| compound | symmetry | system | functional | remark | result | experiment |
|---|---|---|---|---|---|---|
| NaBaSb | P63/mmc | - | DFT (PBE) | - | net magnetization 0.00 μ_B/atom | - |
| ScMoC2 | P63/mmc | - | r2SCAN meta-GGA | - | ΔH_f -0.46 eV/atom | - |
| LuPaO4 | P4/mmm | - | HSE06 with spin-orbit coupling | - | HSE06 band-gap energy (SOC included) 3.90 eV; VB-edge spin splitting Δ_v from HSE06 0.000 meV; VBM Rashba splitting coefficient calculated with HSE06 0.00 eV Å; HSE06 spin splitting at the conduction band minimum 0.000 meV; Rashba parameter at the conduction band minimum (HSE06) 0.00 eV Å; valley splitting energy at the top of the valence band with the HSE06 hybrid functional 0.000 meV | - |
| AsPTe3 | C2/m | isolated sheet, 1L nanosheet | PET-OMAD-S+D3(BJ) (machine-learned potential) | - | cleavage energy E_cl 0.90 J/m² | - |
| zinc-blende InP | F-43m | - | r2SCAN+rVV10 | - | electron DOS mass 0.08 m0; minimum directional electron effective mass 0.09 m0; largest principal value of the conduction-band effective mass tensor 0.09 m0; energy separation to the next conduction band at the CBM 3.35 eV; hole DOS mass 1.47 m0; minimum eigenvalue of the hole effective-mass tensor 0.47 m0 | electron mass 0.077 m_e (zincblende, 300 K), hole mass 0.56 m_e (300 K) |
| GdBeB | P-6m2 | - | r2SCAN meta-GGA | - | ρ 6.75 g/cm3; E_coh per atom 4.86 eV/atom; electronic DOS g(E_F) 0.40 per eV per atom | - |
| 2H-WS2 | P63/mmc | sheet, 3 layers | rev-vdW-DF2 | - | cleavage energy E_cl 0.39 J/m² | - |
| Zn4SeS3 | P-43m | - | HSE06 hybrid DFT | - | calculated energy band gap 2.96 eV | - |
| FeGeS | P21/c | - | r2SCAN, of the electrons alone | - | refraction index 4.597; optical birefringence 0.409 | - |
| InAl3 | P63/mmc | (0001) facet, 5.1 Å slab | PET-OMAD-S (machine-learned potential) | - | surface energy σ 0.60 J/m² | - |
| ZnSi5P4 | I4/m | - | r2SCAN meta-GGA | - | ρ 3.53 g/cm3; E_coh per atom 3.67 eV/atom; electronic DOS g(E_F) 0.343 per eV per atom | - |
| Cs3RbH4 | Pm-3m | - | DFT (PBEsol) | - | mean high-frequency relative permittivity 3.212; n_∞ (orientational average) 1.792; optical birefringence (extraordinary minus ordinary) 0.000 | - |
| Na2GeTeO6 | Fm-3m | - | r2SCAN meta-GGA | - | ρ 5.32 g/cm3; E_coh per atom 4.04 eV/atom; electronic DOS g(E_F) 0.03 per eV per atom | - |
| RbFeCuAs2 | I-4m2 | - | r2SCAN meta-GGA | - | ρ 5.19 g/cm3; E_coh per atom 3.35 eV/atom; electronic DOS g(E_F) 0.48 per eV per atom | - |
| Nd2Ti3O9 | C2/m | - | r2SCAN meta-GGA | without LO-TO splitting | highest optical phonon frequency at Γ 948 cm⁻¹ | - |
| TeO3 | R-3c | - | r2SCAN meta-GGA | - | static relative permittivity ε_s entering the polaron model 12.7 | - |
| Ca2CrSbO6 | P21/m | - | r2SCAN+U | - | ρ 5.05 g/cm3; energy relative to the most stable decomposition products 29 meV per atom | - |
| Bi2SSeTe | R3m | isolated sheet, 2 monolayers | PET-OMAD-S+D3(BJ) (machine-learned potential) | - | cleavage energy E_cl 0.65 J/m² | - |
| Mo(PO4)N | Cmc21 | - | r2SCAN meta-GGA | - | atomic volume 14.3 Å³/atom | - |
| Ca2PbSb2 | P-3m1 | - | r2SCAN meta-GGA | - | net magnetization 0.00 μ_B/atom | - |
| KPtHfTe3 | P21/m | - | r2SCAN meta-GGA | - | ρ 7.28 g/cm3; energy relative to the most stable decomposition products 75 meV per atom; E_coh per atom 4.19 eV/atom; electronic DOS g(E_F) 0.29 per eV per atom | - |
| RhBe4Ge | F-43m | - | DFT (PBE) | - | ΔH_f -0.25 eV/atom | - |
| PrRhGe | P4/nmm | - | r2SCAN meta-GGA | - | ρ 8.25 g/cm3; energy relative to the most stable decomposition products 26 meV per atom; electronic DOS g(E_F) 0.52 per eV per atom | - |
| In3AlO6 | Cm | - | DFT (PBEsol) | doubtful | hole effective mass (harmonic mean over directions) 8.497 m0 | - |